First-principles data

1. zirconium tantalum nitride ZrTa2N in P4/nmm: PET-OMat-S (machine-learned potential) volume of the unit cell (8 atoms) 124.1 Å³, volume per atom 15.51 Å³
2. CsNa5Lu10O18 in C2/m: DFT-r2SCAN volume of the unit cell (68 atoms) 1040 Å³, volume per atom 15.29 Å³
3. B1 scandium monoarsenide: MACE-MPA-0 (machine-learned potential) volume of the unit cell 165.6 Å³, number of atoms in the cell 8, volume per atom 20.70 Å³
4. HfWZr2S8 in C2/m: DFT-PBE volume of the unit cell 530.6 Å³, number of atoms in the cell 24
5. In4P3Sb in I-42m: DFT (LDA) volume of the unit cell (16 atoms) 428.8 Å³
6. WMn4SiB2 in I4/mcm: DFT-r2SCAN volume of the unit cell (Z = 4) 360.3 Å³
7. PbMgSSe in R3m: PW91 volume of the unit cell (hexagonal axes) 337.0 Å³, number of formula units Z 3
8. Sr-Ni-In compound SrNi4In2 in I4/mcm: MACE-MPA-0 (machine-learned potential) volume of the unit cell (28 atoms) 499.6 Å³, volume per atom 17.84 Å³